Calculated properties

We ran hybrid DFT (HSE06) on Ti2BiSb3 [Fmm2] and found that its mean density of states in a window of roughly ±0.2 eV centred on E_F is 0.197 states/eV per atom.

We ran r2SCAN+rVV10 on a (100)-oriented surface of Rh3Pd [I4/mmm] (5.7 Å film) and found that its mean density of states in a window of roughly ±0.2 eV centred on E_F is 1.606 states/eV per atom.

We ran DFT (r2SCAN) on Sc3TiIn4 [I4/mmm] and found that its mean density of states in a window of roughly ±0.2 eV centred on E_F is 0.436 states/eV per atom and its spin polarisation in the vicinity of the Fermi level is 35.12 %.

We ran DFT (PBEsol) on MoP2 (molybdenum diphosphide) [Cmc21] (+1.6% biaxial strain in the (001) plane) and found that its mean density of states in a window of roughly ±0.2 eV centred on E_F is 0.179 states/eV per atom, its energy relative to the unstrained structure is 8.729 meV/atom and its average in-plane stress (σ_xx + σ_yy)/2 (tensile > 0) is 5.950 GPa.